{"compound": "Cu₃Cl₄", "space_group": "I-42m", "method": "B3LYP", "calculated band gap [eV]": 0.00}
{"compound": "NaN3", "space_group": "R-3m", "method": "PET-MAD-S 1.6 (machine-learned potential)", "lowest optical phonon at the zone centre (negative if imaginary) [cm⁻¹]": 134.5}
{"compound": "ZrTaCu₂", "space_group": "P-6m2", "method": "PET-OMAD-S (machine-learned potential)", "volume [Å³ per atom]": 15.8}
{"compound": "RbPb₂F₅", "space_group": "Immm", "method": "DFT-HSE06", "calculated band gap [eV]": 5.13}
{"compound": "CaC₆", "space_group": "Pm-3m", "method": "DFT (LDA)", "density of states within about 0.2 eV of the Fermi level [states/eV per atom]": 0.538}
{"compound": "rhombohedral perovskite caesium germanium iodide", "method": "DFT-r2SCAN", "electronic permittivity": 6.82}
{"compound": "scheelite-type KTcO4", "space_group": "I41/a", "experiment": "formation enthalpy -1035.1 kJ/mol (298 K)", "method": "DFT-r2SCAN", "energy of formation [eV per atom]": -1.92}
{"compound": "Ca₅Mg₁₂Al₁₂", "space_group": "I-43m", "method": "DFT-r2SCAN", "volume [Å³ per atom]": 21.2}
{"compound": "SnSTe(001) surface", "space_group": "F-43m", "system": "16.9 Å film", "method": "DFT-PBEsol", "density of states within about 0.2 eV of the Fermi level [states/eV per atom]": 0.279}
{"compound": "sample of GaSb grown at 400 °C (anion share 1) with 10^15.6 Cd and 10^18.3 Se dopant atoms per cubic centimeter", "method": "VASP (PBEsol with hybrid band edges)", "log10 of the holes per cm³": 8.264, "acceptor level [eV]": 0.0118, "log10 of the compensating charge per cm³": 18.3, "supersaturation [eV]": 0.388}
{"compound": "Cs₂AgYCl₆", "space_group": "Fm-3m", "method": "DFT-r2SCAN", "calculated band gap [eV]": 4.44}
{"compound": "La₂IrIn", "space_group": "Fm-3m", "method": "DFT-PBE", "density [g/cm³]": 9.03, "energy above competing phases [meV/atom]": 214, "cohesive energy [eV/atom]": 4.94, "states at Fermi level [per eV per atom]": 0.71}